{"compound": "BaPbCl4", "space_group": "P4/mmm", "method": "a learned potential, harmonic, at constant volume, on a structure that the potential relaxed and DFT didn't", "constant-volume heat capacity CV at 298 K (MLIP, harmonic approximation) [J/(mol K)]": 144.6}
{"compound": "Ba7CaNd4Zn24", "space_group": "Cm", "method": "a learned potential, harmonic, at constant volume, on a structure that the potential relaxed and DFT didn't", "constant-volume heat capacity CV at 298 K (MLIP, harmonic approximation) [J/(mol K)]": 878}